- La2Pd2SbAs (P-6m2, hexagonal): r²SCAN (remark: metallic, and in good metals electrons carry most of the heat) B/G 2.57, longitudinal wave velocity 4.15 km s⁻¹, shear-wave speed c_s 2.10 km s⁻¹, average acoustic velocity 2.35 km s⁻¹, Debye temperature T_D 243 K, minimum lattice thermal conductivity 0.56 W/mK
- Sb5O6(PO4) (P212121): r²SCAN shifted to the HSE06 gap n_∞ 2.08, electronic dielectric constant 4.34, 589 nm refractive index 2.15, birefringence in the long-wavelength limit 0.064, birefringence (λ = 589 nm) 0.072, Abbe number 22
- PbICl (Pnma): r²SCAN+rVV10 mean energy of the filled chlorine 3p states measured from the valence band edge -2.33 eV
- AlGeO3 (P-31m, trigonal), H in an interstitial position (H_i): HSE (+/-) CTL above the VBM 3.71 eV, (+/-) CTL below the CBM 1.32 eV
- NiCu (P-3m1, trigonal): r²SCAN net magnetization 0.00 μB/atom
- Ni15ZnSn4 (P4/mmm, tetragonal): r²SCAN plasma frequency 2.41 eV, root-mean-square Fermi velocity 2.06 ×10⁵ m/s, product of resistivity and mean free path 21.7 ×10⁻¹⁶ Ω m², min. plasma freq. 1.91 eV, largest principal value of ω_p 2.62 eV, ρλ product along the best axis 18.1 ×10⁻¹⁶ Ω m²
- La3Rh4Si4 (Immm, orthorhombic): r²SCAN C44 48.4 GPa, C55 47.4 GPa, C66 69.1 GPa
- UCuC2 (P4/nmm, tetragonal): r²SCAN (remark: doubtful) enthalpy of formation -0.10 eV per atom
- Ca4SiAs (P4/mmm): r²SCAN rigidity modulus 26.8 GPa, tensile modulus 66.4 GPa, lateral contraction ratio ν 0.24, density 2.49 g/cm³, bulk modulus (K) 41.9 GPa, universal anisotropy factor A_U 0.58
- VCr3B2 (Fmm2), -0.8% uniaxial strain along [001]: LDA V/N 9.1 A^3/atom
- KPd2Pb (Pmmn): r²SCAN rigidity modulus 13 GPa, tensile modulus 33 GPa
- Sr2AuIn6 (P-3m1): r²SCAN (remark: metallic, and in good metals electrons carry most of the heat) B/G 2.99, longitudinal wave velocity 3.05 km s⁻¹, shear-wave speed c_s 1.46 km s⁻¹, average acoustic velocity 1.65 km s⁻¹, Debye temperature T_D 164 K, minimum lattice thermal conductivity 0.37 W/mK
- ZnMoTeO6 (P2_12_12, orthorhombic), neutral missing Te atom (v_Te), Te-rich: r²SCAN+rVV10 defect formation energy without geometry optimisation 10.39 eV, change in net magnetisation 2 Bohr magnetons
- Nb5AlAs2 (I4/mcm, tetragonal): r²SCAN mean ε2 over 800–2500 nm (interband only, no Drude term) 46
- LaAuZnGa2 (I-4m2, tetragonal), on the lattice of LaCuZnGa2: r²SCAN wavenumber of the lowest-lying optical phonon at the Brillouin zone centre (negative if imaginary) 42.76 cm-1
- La2CoN3 (Immm, orthorhombic): r²SCAN orbital-resolved DOS at E_F for La 5d (eV⁻¹ per La atom) 0.078, orbital-resolved DOS at E_F for La 4f (eV⁻¹ per La atom) 0.027, orbital-resolved DOS at E_F for Co 3d (eV⁻¹ per Co atom) 0.73, orbital-resolved DOS at E_F for N 2p (eV⁻¹ per N atom) 0.16
- TlYTe2 (R-3m, rhombohedral): r²SCAN+rVV10 effective mass of holes in the a–b plane 0.27 m₀, hole effective mass along c 0.16 m₀
- Sr2Cu2Sn3 (Cmcm, orthorhombic): r²SCAN Bader partial charge averaged over Sr sites 1.35 e, Bader partial charge averaged over Cu sites -0.27 e, Bader partial charge averaged over Sn sites -0.72 e
- Sr6N2Te3 (I4/mmm, tetragonal): HSE computed smallest direct gap 1.63 eV, computed band gap with SOC 1.59 eV, computed minimum vertical band gap in the presence of SOC 1.59 eV
- Sr4SSe3 (Cmmm, orthorhombic), on the lattice of Ba4SSe3: r²SCAN θ_D from elastic constants 232.1 K
- H-type lanthanum pyrosilicate, -0.75% uniaxial strain along [010]: r²SCAN static ε_r 13.9
- BaAgTeF (P4/nmm, tetragonal): r²SCAN+rVV10 density 6.65 g/cm³, decomposition energy (negative if stable) -57 meV/atom, cohesion energy 4.41 eV per atom
- Sc2MgAl (Fm-3m, cubic): r²SCAN ⟨V_Bader⟩(Sc) 14.5 Å^3, ⟨V_Bader⟩(Mg) 10.3 Å^3, ⟨V_Bader⟩(Al) 43.8 Å^3
- NiAsO3 (P1): HSE computed band gap 4.18 eV
- K2Cd(TeO3)2 (R-3m): r²SCAN computed smallest direct gap 3.98 eV, computed band gap with SOC 3.98 eV
- Rb2U2SnSe6 (C2/m, monoclinic): r²SCAN+rVV10 magnetization 0.13 T, spin polarisation P(E_F) 100 %
- Si0.5Ge0.5/Si(111) heterostructure with an interfacial Ge or Si atom replaced by P, 1.95×10¹⁴ per cm²: HSE (remark: the alloy is an ordered stand-in) impurity energy at the interface relative to the Si interior 0.00 eV, segregation energy from bulk Si0.5Ge0.5 -0.11 eV, dopant energy difference (Si0.5Ge0.5 interior minus Si interior) 0.11 eV
- Ti3Zn2In (P4/mmm, tetragonal): r²SCAN imaginary part of the interband dielectric function at 3 eV 14, imaginary part of the interband dielectric function at 5 eV 9.5
- CuNi5Se8 (F-43m, cubic): r²SCAN copper 3d occupation number per atom 9.6, normalized first moment of the occupied Cu 3d projected density of states about E_F -2.98 eV, nickel 3d occupation number per atom 8.6, normalized first moment of the occupied Ni 3d projected density of states about E_F -2.63 eV, selenium 4p occupation number per atom 4.5, normalized first moment of the occupied Se 4p projected density of states about E_F -3.93 eV
- Rb2PaU2Se6 (C2/m, monoclinic): r²SCAN+rVV10 density-of-states mass of conduction electrons 0.98 m₀, effective density of states in the conduction band at 300 K 2.4e+19 cm^-3, energy offset of the next same-spin conduction band 0.09 eV, separation between the spin-up and spin-down conduction band minima 0.46 eV, valence-band hole effective mass 5.3 m₀, hole density-of-states effective mass 10 m₀
- GeBi2Te4 (R-3m), +2% biaxial strain in the (10-10) plane: r²SCAN+rVV10 unit cell dimension a 4.318 Å, c-axis length 42.89 Å, density 7.094 g/cm³, average distance from each atom to its closest neighbor 3.023 Å, minimum distance from Ge to its nearest neighbors 2.996 Å, longest Ge bond length in the first coordination shell 3.019 Å; vs experimental value: unstrained GeBi2Te4 (hexagonal, R-3m): a = 4.324, c = 41.38 Å; unstrained GeBi2Te4 (trigonal, R-3m): density 7.512 g/cm³ (X-ray density)
- SrCa2VF8 (P2/m): r²SCAN+U C11 113 GPa, C12 65.2 GPa, C13 49.3 GPa, C22 144 GPa, C23 54.1 GPa, C33 158 GPa